Calculated properties

* Bi<sub>2</sub>Ca<sub>2</sub>Ba<sub>2</sub>Se [I4/mmm, no. 139]: r2SCAN+rVV10 in-plane (ab) electron effective mass 0.20 m_e, electron mass parallel to the c-axis 1.3 m_e
* BaNdCuO<sub>5</sub>B [P4bm, no. 100]: r2SCAN in-plane (ab) electron effective mass 0.67 m_e, electron mass parallel to the c-axis 41 m_e
* C<sub>15</sub>H<sub>16</sub>N<sub>2</sub> [P-1, no. 2]: r2SCAN+rVV10 electron effective mass at 21° from the normal to the bc plane 1.1 m_e, effective electron mass at 17° to the c direction 2.9 m_e, electron effective mass m* along a direction tilted 7° from the reciprocal axis b* 12 m_e
* RbK2InCl6 [R3]: r2SCAN+rVV10 in-plane (ab) electron effective mass 0.86 m_e, electron mass parallel to the c-axis 0.77 m_e
* AgRb<sub>2</sub>PS<sub>4</sub> [P-1, no. 2]: r2SCAN+rVV10 conduction-band effective mass at 3° to the b direction 0.49 m_e, effective electron mass at 25° to the [10−1] direction 1.8 m_e, effective electron mass at 20° to the [101] direction 2.9 m_e
* InCo<sub>4</sub>O<sub>8</sub> [Cm, no. 8]: r2SCAN+U electron effective mass at 10° from the normal to the ab plane 0.75 m_e, b-axis electron effective mass 0.99 m_e, electron effective mass at 10° from the a axis 1.0 m_e
* phosphorus heptabromide (PBr<sub>7</sub>) [Pnma, no. 62]: r2SCAN+rVV10 electron mass parallel to the c-axis 0.96 m_e, b-axis electron effective mass 1.1 m_e, electron effective mass along [100] 3.3 m_e
* MnCaSrS<sub>3</sub> [Pnma, no. 62]: r2SCAN b-axis electron effective mass 0.66 m_e, electron effective mass along [100] 0.89 m_e, electron mass parallel to the c-axis 1.2 m_e
* RbPHS<sub>3</sub> [C2/m, no. 12]: r2SCAN b-axis electron effective mass 0.36 m_e, electron effective mass at 11° from the a axis 0.47 m_e, electron effective mass at 11° from the normal to the ab plane 1.5 m_e
* WBaTl<sub>2</sub>F<sub>8</sub> [P-1, no. 2]: r2SCAN+U electron effective mass at 29° from the normal to the bc plane 11 m_e, effective electron mass at 13° to the [1−11] direction 20 m_e
* In<sub>2</sub>Zn<sub>2</sub>Se<sub>5</sub> [R3m, no. 160]: r2SCAN+rVV10 in-plane (ab) electron effective mass 0.081 m_e, electron mass parallel to the c-axis 0.11 m_e
* TcCaO<sub>4</sub>Br [C2/m, no. 12]: r2SCAN electron effective mass at 3° from the a axis 3.6 m_e, b-axis electron effective mass 3.6 m_e, electron effective mass at 3° from the normal to the ab plane 31 m_e
* Rh<sub>2</sub>RbCs<sub>3</sub>O<sub>6</sub> [C2/m, no. 12]: r2SCAN+rVV10 b-axis electron effective mass 14 m_e
* V<sub>2</sub>P<sub>2</sub>O<sub>7</sub> [C2/m, no. 12]: r2SCAN+U effective electron mass at 5° to the [10−1] direction 0.44 m_e, b-axis electron effective mass 0.72 m_e, electron effective mass at 26° from the normal to the ab plane 0.85 m_e
* TiCu<sub>2</sub>Tl<sub>2</sub>Te<sub>4</sub> [C222, no. 21]: r2SCAN+rVV10 b-axis electron effective mass 0.43 m_e, electron effective mass along [100] 0.50 m_e, electron mass parallel to the c-axis 1.4 m_e
* Hg<sub>2</sub>BaRb<sub>2</sub>Se<sub>4</sub> [C2/m, no. 12]: r2SCAN+rVV10 b-axis electron effective mass 0.18 m_e, electron effective mass at 8° from the normal to the ab plane 0.24 m_e, electron effective mass at 8° from the a axis 0.31 m_e
* Ca<sub>2</sub>LiIO<sub>6</sub> [P2<sub>1</sub>/c, no. 14]: r2SCAN b-axis electron effective mass 0.84 m_e, effective electron mass at 2° to the c direction 1.0 m_e, electron effective mass at 2° from the normal to the bc plane 1.2 m_e
* GaBrCl [C2/m, no. 12]: r2SCAN+rVV10 electron effective mass at 6° from the a axis 0.26 m_e, electron effective mass at 6° from the normal to the ab plane 0.69 m_e, b-axis electron effective mass 1.0 m_e
* Mo<sub>2</sub>LiNa<sub>3</sub>O<sub>6</sub> [P-1, no. 2]: r2SCAN+U effective electron mass at 13° to the [110] direction 2.4 m_e, effective electron mass at 18° to the [1−11] direction 3.7 m_e, effective electron mass at 19° to the [1−1−1] direction 11 m_e
* Fe<sub>4</sub>O<sub>3</sub>F<sub>5</sub> [Cmcm, no. 63]: r2SCAN+U electron mass parallel to the c-axis 8.5 m_e, electron effective mass along [100] 43 m_e
* HfMnMg<sub>2</sub>O<sub>6</sub> [R3, no. 146]: r2SCAN+U in-plane (ab) electron effective mass 2.0 m_e, electron mass parallel to the c-axis 1.3 m_e
* KTiVCl6 [C2/c]: r2SCAN+U+rVV10 electron effective mass at 10° from the normal to the bc plane 20 m_e
* roterbärite (PdCuBiSe<sub>3</sub>): r2SCAN b-axis electron effective mass 0.31 m_e, electron effective mass along [100] 0.35 m_e, electron mass parallel to the c-axis 0.83 m_e
* WYO<sub>4</sub>Br [P-1, no. 2]: r2SCAN conduction-band effective mass at 21° to the b direction 1.4 m_e, electron effective mass at 18° from the normal to the bc plane 1.8 m_e, effective electron mass at 15° to the [011] direction 2.2 m_e
* Zn<sub>2</sub>LaPN<sub>4</sub> [I-42m, no. 121]: r2SCAN in-plane (ab) electron effective mass 0.34 m_e, electron mass parallel to the c-axis 0.38 m_e
* SnMnKCl<sub>5</sub> [C2/c, no. 15]: r2SCAN+U+rVV10 electron effective mass at 16° from the normal to the ab plane 2.2 m_e, electron effective mass at 16° from the a axis 3.4 m_e, b-axis electron effective mass 4.3 m_e
* CrNa<sub>2</sub>CsH<sub>6</sub> [Pnnm, no. 58]: r2SCAN electron effective mass along [100] 0.72 m_e, b-axis electron effective mass 0.79 m_e, electron mass parallel to the c-axis 0.79 m_e
* potassium thiocyanate (KSCN) [Pbcm, no. 57]: r2SCAN b-axis electron effective mass 0.73 m_e, electron effective mass along [100] 0.88 m_e, electron mass parallel to the c-axis 1.7 m_e
* rubidium zinc phosphate (RbZnPO<sub>4</sub>) [P2<sub>1</sub>, no. 4]: r2SCAN b-axis electron effective mass 0.47 m_e, electron effective mass at 18° from the normal to the ab plane 0.48 m_e, electron effective mass at 18° from the a axis 0.52 m_e
* AlLiCs<sub>2</sub>H<sub>6</sub> [P-3m1, no. 164]: r2SCAN in-plane (ab) electron effective mass 0.43 m_e, electron mass parallel to the c-axis 0.48 m_e
* MgZn2O3 [Cc]: r2SCAN electron effective mass at 3° from the normal to the ab plane 0.28 m_e, electron effective mass at 3° from the a axis 0.28 m_e, b-axis electron effective mass 0.28 m_e
* plutonium tetrafluoride (PuF<sub>4</sub>) [Fmmm, no. 69]: r2SCAN+rVV10 electron effective mass along [100] 6.4 m_e, b-axis electron effective mass 7.4 m_e